We ran the Bethe-Salpeter equation (on r2SCAN's bands) on BOF (space group Pca21) (gap: G0W0) and found that its BSE binding energy of the lowest singlet exciton is 1.571 eV, its energy of the first non-dark singlet exciton relative to the lowest singlet is 0.000 meV and its exciton singlet–triplet splitting is 414.6 meV.
When triclinic HgMgPO4 (space group P-1) is calculated with the Bethe-Salpeter equation (on r2SCAN's bands), the BSE binding energy of the lowest singlet exciton is 1.112 eV, the energy separation from S_1 to the first bright excitonic state is 0.000 meV, the energy of the first non-dark singlet exciton relative to the lowest singlet is 0.000 meV, the total oscillator strength density of the lowest-lying bright exciton is 3.09 per nm³, the oscillator strength of the first bright exciton along its strongest polarization direction is 9.3 per nm³ and the exciton singlet–triplet splitting is 573.5 meV.
We ran the Bethe-Salpeter equation (on r2SCAN's bands) on TiSnF6 (space group R-3) and found that its BSE binding energy of the lowest singlet exciton is 1.032 eV, its energy separation from S_1 to the first bright excitonic state is 0.000 meV, its total oscillator strength density of the lowest-lying bright exciton is 0.71 per nm³, its oscillator strength of the first bright exciton along its strongest polarization direction is 2.1 per nm³ and its exciton singlet–triplet splitting is 68.9 meV.
When rhombohedral AgRhC2O6 (space group R-3) is calculated with the Bethe-Salpeter equation (on r2SCAN's bands), the BSE binding energy of the lowest singlet exciton is 1.364 eV, the energy separation from S_1 to the first bright excitonic state is 805 meV, the energy of the first non-dark singlet exciton relative to the lowest singlet is 805 meV, the total oscillator strength density of the lowest-lying bright exciton is 1.50 per nm³, the oscillator strength of the first bright exciton along its strongest polarization direction is 2.2 per nm³ and the exciton singlet–triplet splitting is 481.8 meV.
When monoclinic KCd4V3O12 (potassium cadmium vanadium oxide) (space group C2/c) (gap: G0W0) is calculated with the Bethe-Salpeter equation (on r2SCAN's bands), the BSE binding energy of the lowest singlet exciton is 1.153 eV, the energy separation from S_1 to the first bright excitonic state is 438 meV, the energy of the first non-dark singlet exciton relative to the lowest singlet is 7 meV, the total oscillator strength density of the lowest-lying bright exciton is 0.13 per nm³, the oscillator strength of the first bright exciton along its strongest polarization direction is 0.4 per nm³ and the exciton singlet–triplet splitting is 121.9 meV.
We ran the Bethe-Salpeter equation (on r2SCAN's bands) on cubic CaICl (space group P213) and found that its BSE binding energy of the lowest singlet exciton is 1.062 eV, its energy separation from S_1 to the first bright excitonic state is 0.000 meV, its energy of the first non-dark singlet exciton relative to the lowest singlet is 0.000 meV, its total oscillator strength density of the lowest-lying bright exciton is 1.59 per nm³, its oscillator strength of the first bright exciton along its strongest polarization direction is 1.6 per nm³ and its exciton singlet–triplet splitting is 100.6 meV.
We ran the Bethe-Salpeter equation (on r2SCAN's bands) on orthorhombic CsAuS (cesium gold sulfide) (space group Cmcm) and found that its BSE binding energy of the lowest singlet exciton is 0.428 eV, its energy of the first non-dark singlet exciton relative to the lowest singlet is 0.000 meV and its exciton singlet–triplet splitting is 18.2 meV.
We ran the Bethe-Salpeter equation (on r2SCAN's bands) on rhombohedral CsTlF2 (cesium thallium fluoride) (space group R-3m) and found that its BSE binding energy of the lowest singlet exciton is 0.914 eV, its energy separation from S_1 to the first bright excitonic state is 0.000 meV, its total oscillator strength density of the lowest-lying bright exciton is 6.15 per nm³, its oscillator strength of the first bright exciton along its strongest polarization direction is 9.2 per nm³ and its exciton singlet–triplet splitting is 541.3 meV.
When RbNaH2 (space group R-3m) is calculated with the Bethe-Salpeter equation (on r2SCAN's bands), the BSE binding energy of the lowest singlet exciton is 0.929 eV, the energy separation from S_1 to the first bright excitonic state is 0.000 meV, the total oscillator strength density of the lowest-lying bright exciton is 6.83 per nm³, the oscillator strength of the first bright exciton along its strongest polarization direction is 10.2 per nm³ and the exciton singlet–triplet splitting is 280.7 meV.
We ran the Bethe-Salpeter equation (on r2SCAN's bands) on ferroelectric KH2PO4 (gap: G0W0) and found that its BSE binding energy of the lowest singlet exciton is 1.332 eV, its energy separation from S_1 to the first bright excitonic state is 277 meV, its energy of the first non-dark singlet exciton relative to the lowest singlet is 0.000 meV, its total oscillator strength density of the lowest-lying bright exciton is 0.12 per nm³, its oscillator strength of the first bright exciton along its strongest polarization direction is 0.4 per nm³ and its exciton singlet–triplet splitting is 233.0 meV.
We ran the Bethe-Salpeter equation (on r2SCAN's bands) on trigonal Sn2BF4Cl3 (space group P31m) and found that its BSE binding energy of the lowest singlet exciton is 0.369 eV, its energy separation from S_1 to the first bright excitonic state is 0.000 meV and its total oscillator strength density of the lowest-lying bright exciton is 0.69 per nm³.
We ran the Bethe-Salpeter equation (on r2SCAN's bands) on monoclinic InLi3Cl6 and found that its BSE binding energy of the lowest singlet exciton is 1.256 eV, its energy separation from S_1 to the first bright excitonic state is 136 meV, its energy of the first non-dark singlet exciton relative to the lowest singlet is 136 meV, its total oscillator strength density of the lowest-lying bright exciton is 0.55 per nm³, its oscillator strength of the first bright exciton along its strongest polarization direction is 1.6 per nm³ and its exciton singlet–triplet splitting is 202.7 meV.
We ran the Bethe-Salpeter equation (on r2SCAN's bands) on trigonal ThO2HCl (space group P3m1) (gap: G0W0) and found that its BSE binding energy of the lowest singlet exciton is 1.029 eV, its energy separation from S_1 to the first bright excitonic state is 0.000 meV, its total oscillator strength density of the lowest-lying bright exciton is 0.93 per nm³ and its exciton singlet–triplet splitting is 73.3 meV.
We ran the Bethe-Salpeter equation (on r2SCAN's bands) on tetragonal K2RbBN2 (space group I4/mmm) and found that its BSE binding energy of the lowest singlet exciton is 0.608 eV, its energy of the first non-dark singlet exciton relative to the lowest singlet is 543 meV and its exciton singlet–triplet splitting is 90.8 meV.
When cubic Li2Te (lithium telluride) (space group P-43m) is calculated with the Bethe-Salpeter equation (on r2SCAN's bands), the BSE binding energy of the lowest singlet exciton is 0.194 eV and the energy of the first non-dark singlet exciton relative to the lowest singlet is 1 meV.
We ran the Bethe-Salpeter equation (on r2SCAN's bands) on rhombohedral TaLi2SbO6 (space group R3) (gap: HSE06) and found that its BSE binding energy of the lowest singlet exciton is 0.771 eV, its energy separation from S_1 to the first bright excitonic state is 275 meV, its total oscillator strength density of the lowest-lying bright exciton is 0.65 per nm³, its oscillator strength of the first bright exciton along its strongest polarization direction is 1.9 per nm³ and its exciton singlet–triplet splitting is 124.0 meV.
We ran the Bethe-Salpeter equation (on r2SCAN's bands) on monoclinic NH4SbS2 (space group C2/c) and found that its BSE binding energy of the lowest singlet exciton is 0.370 eV, its energy of the first non-dark singlet exciton relative to the lowest singlet is 150 meV and its exciton singlet–triplet splitting is 158.3 meV.
When Li2P2S6 (space group C2/m) is calculated with the Bethe-Salpeter equation (on r2SCAN's bands), the BSE binding energy of the lowest singlet exciton is 0.739 eV, the energy separation from S_1 to the first bright excitonic state is 523 meV and the exciton singlet–triplet splitting is 185.3 meV.
We ran the Bethe-Salpeter equation (on r2SCAN's bands) on monoclinic PbWO4 (lead tungsten oxide) (space group P2/c) and found that its BSE binding energy of the lowest singlet exciton is 0.319 eV, its energy separation from S_1 to the first bright excitonic state is 0.000 meV and its total oscillator strength density of the lowest-lying bright exciton is 0.46 per nm³.
When trigonal Ba3Sc2WO9 (barium scandium tungsten oxide) (space group P-3m1) (gap: G0W0) is calculated with the Bethe-Salpeter equation (on r2SCAN's bands), the BSE binding energy of the lowest singlet exciton is 0.604 eV, the energy separation from S_1 to the first bright excitonic state is 456 meV, the energy of the first non-dark singlet exciton relative to the lowest singlet is 175 meV, the total oscillator strength density of the lowest-lying bright exciton is 0.21 per nm³, the oscillator strength of the first bright exciton along its strongest polarization direction is 0.6 per nm³ and the exciton singlet–triplet splitting is 291.6 meV.
When trigonal Rb6OSe2 (space group P-3) is calculated with the Bethe-Salpeter equation (on r2SCAN's bands), the BSE binding energy of the lowest singlet exciton is 0.579 eV, the energy separation from S_1 to the first bright excitonic state is 0.000 meV, the total oscillator strength density of the lowest-lying bright exciton is 0.23 per nm³, the oscillator strength of the first bright exciton along its strongest polarization direction is 0.3 per nm³ and the exciton singlet–triplet splitting is 38.8 meV.
We ran the Bethe-Salpeter equation (on r2SCAN's bands) on tetragonal MgK2H2F2 (space group I4/mmm) and found that its BSE binding energy of the lowest singlet exciton is 1.628 eV, its energy separation from S_1 to the first bright excitonic state is 0.000 meV, its total oscillator strength density of the lowest-lying bright exciton is 8.76 per nm³, its oscillator strength of the first bright exciton along its strongest polarization direction is 13.1 per nm³ and its exciton singlet–triplet splitting is 760.8 meV.
When tetragonal TlF (thallium fluoride) (space group I41/amd) is calculated with the Bethe-Salpeter equation (on r2SCAN's bands), the BSE binding energy of the lowest singlet exciton is 0.491 eV.
When tetragonal KBH4 (space group P42/nmc) (gap: G0W0) is calculated with the Bethe-Salpeter equation (on r2SCAN's bands), the BSE binding energy of the lowest singlet exciton is 1.485 eV, the energy separation from S_1 to the first bright excitonic state is 104 meV, the energy of the first non-dark singlet exciton relative to the lowest singlet is 104 meV, the total oscillator strength density of the lowest-lying bright exciton is 2.68 per nm³, the oscillator strength of the first bright exciton along its strongest polarization direction is 4.0 per nm³ and the exciton singlet–triplet splitting is 461.1 meV.
We ran the Bethe-Salpeter equation (on r2SCAN's bands) on layered α-AlLiO2 and found that its BSE binding energy of the lowest singlet exciton is 0.807 eV, its energy separation from S_1 to the first bright excitonic state is 0.000 meV and its exciton singlet–triplet splitting is 277.1 meV.
When tetragonal Cs2CaH4 (cesium calcium hydride) (space group I4/mmm) is calculated with the Bethe-Salpeter equation (on r2SCAN's bands), the BSE binding energy of the lowest singlet exciton is 0.828 eV, the energy separation from S_1 to the first bright excitonic state is 0.000 meV, the energy of the first non-dark singlet exciton relative to the lowest singlet is 0.000 meV, the total oscillator strength density of the lowest-lying bright exciton is 2.79 per nm³, the oscillator strength of the first bright exciton along its strongest polarization direction is 4.2 per nm³ and the exciton singlet–triplet splitting is 312.8 meV.
When AlNS2Cl6 (space group Imm2) is calculated with the Bethe-Salpeter equation (on r2SCAN's bands), the BSE binding energy of the lowest singlet exciton is 1.274 eV, the energy separation from S_1 to the first bright excitonic state is 0.000 meV, the total oscillator strength density of the lowest-lying bright exciton is 1.42 per nm³, the oscillator strength of the first bright exciton along its strongest polarization direction is 4.3 per nm³ and the lowest-exciton singlet-triplet energy gap ΔE_ST is 1480.1 meV.
When antiperovskite Na3OCl is calculated with the Bethe-Salpeter equation (on r2SCAN's bands), the BSE binding energy of the lowest singlet exciton is 0.753 eV, the energy separation from S_1 to the first bright excitonic state is 0.000 meV, the total oscillator strength density of the lowest-lying bright exciton is 2.45 per nm³ and the oscillator strength of the first bright exciton along its strongest polarization direction is 2.4 per nm³.
When brucite-type ZnO2H2 is calculated with the Bethe-Salpeter equation (on r2SCAN's bands), the BSE binding energy of the lowest singlet exciton is 0.517 eV and the exciton singlet–triplet splitting is 61.1 meV.
We ran the Bethe-Salpeter equation (on r2SCAN's bands) on clinopyroxene ZnSiO3 (space group C2/c) and found that its BSE binding energy of the lowest singlet exciton is 0.629 eV, its energy separation from S_1 to the first bright excitonic state is 357 meV and its energy of the first non-dark singlet exciton relative to the lowest singlet is 175 meV.
We ran the Bethe-Salpeter equation (on r2SCAN's bands) on rock-salt BaS (gap: HSE06) and found that its BSE binding energy of the lowest singlet exciton is 0.298 eV, its energy separation from S_1 to the first bright excitonic state is 20 meV, its energy of the first non-dark singlet exciton relative to the lowest singlet is 20 meV, its total oscillator strength density of the lowest-lying bright exciton is 1.98 per nm³, its oscillator strength of the first bright exciton along its strongest polarization direction is 2.0 per nm³ and its exciton singlet–triplet splitting is 43.6 meV.
When Si2ClF3 (space group Cm) is calculated with the Bethe-Salpeter equation (on r2SCAN's bands), the BSE binding energy of the lowest singlet exciton is 1.448 eV, the energy separation from S_1 to the first bright excitonic state is 0.000 meV, the total oscillator strength density of the lowest-lying bright exciton is 3.64 per nm³ and the exciton singlet–triplet splitting is 326.4 meV.